DFT results

Within DFT (r2SCAN), the (001) surface of CuZn2(AsO4)2 [P-1] (ending in O over O and Zn) is found to have an isotropic surface stress f (tensile positive) of 0.7 N/m. Ba2LaB18 [P4/mmm] was studied in DFT (r2SCAN), where its 2p orbital population per B atom (occupied states) equals 2.5 and its centre of gravity of the occupied B 2p states with respect to the Fermi energy equals -5.04 eV. Zr2Pt2GaBi [I-42d, no. 122] was studied in DFT (r2SCAN), where its density-of-states mass of conduction electrons equals 1.1 m_0, its effective density of states in the conduction band at 300 K equals 2.7e+19 cm^-3, its energy separation between the two lowest conduction bands equals 0.00 eV, its hole effective mass mh* equals 1.1 m_0, its effective hole mass for density of states calculations equals 3.4 m_0 and its effective density of states in the valence band at 300 K equals 1.6e+20 cm^-3. Hf2Zr4Al3N3 [C2/c, no. 15] was studied in DFT (r2SCAN), where its Hf 5d projected DOS at the Fermi level (states/eV per Hf atom) equals 0.49, its Zr 4d projected DOS at the Fermi level (states/eV per Zr atom) equals 0.58, its Al 3p projected DOS at the Fermi level (states/eV per Al atom) equals 0.18 and its N 2p projected DOS at the Fermi level (states/eV per N atom) equals 0.054. Within r2SCAN+rVV10, ordered Cs0.75Rb0.25O2 [I-42m, no. 121] is found to have a density-of-states mass of conduction electrons of 15 m_0, an effective density of states in the conduction band at 300 K of 1.4e+21 cm^-3, a splitting between the lowest CB and the next like-spin CB of 0.00 eV, a hole effective mass mh* of 14 m_0, an effective hole mass for density of states calculations of 9.2 m_0 and an effective density of states in the valence band at 300 K of 7e+20 cm^-3. MgMnF6 [R-3, no. 148] was studied in r2SCAN+U, where its magnetization M equals 0.4 μB per atom. Within DFT (r2SCAN), Hf2CoSb [P21/m, no. 11] is found to have an elastic constant C46 of 13.6 GPa. Within r2SCAN+rVV10, MgGaAlTe4 [I-4, no. 82] (temperature: 300 K) is found to have a frequency at 50% cumulative lattice thermal conductivity of 33 cm^-1 and a frequency at 90% cumulative lattice thermal conductivity of 70 cm^-1. Within DFT (r2SCAN), Ir-193 Mossbauer data on MoMn4Ir [F-43m, no. 216] is found to have an Ir Mössbauer isomer shift with respect to iridium metal of 0.37 mm/s. EuS [Pm-3m] was studied in DFT (r2SCAN), where its Fermi-level density of states equals 0.26 per eV per atom. Within DFT (PBEsol), Mn3Sb2 [R-3m, no. 166] is found to have a bulk modulus B of 128 GPa. Within DFT (r2SCAN), Ta4NbIn [C2/m, no. 12] is found to have a 5p orbital population per In atom (occupied states) of 2.5 and a centre of gravity of the occupied In 5p states with respect to the Fermi energy of -3.02 eV. Cu3(SeO3)2Br2 [C2/m, no. 12] was studied in r2SCAN+rVV10, where its energy above hull (E_hull) equals 0.0 meV atom⁻¹, its atomisation energy per atom equals 3.65 eV per atom and its calculated density equals 4.77 g/cm3. the PbCl2-type ZrSb2(101) surface was studied in DFT (r2SCAN), where its electron work function equals 4.1 eV. RuPdCo [P3m1, no. 156] was studied in PET-OMat-S (machine-learned potential), where its lowest q = 0 optical phonon frequency ν_opt (minus sign if imaginary) equals 62.86 cm^-1. ZnCrF4 [P2/c, no. 13] was studied in r2SCAN+U, where its calculated density equals 4.45 g/cm3 and its energy relative to competing phases equals 55 meV atom⁻¹.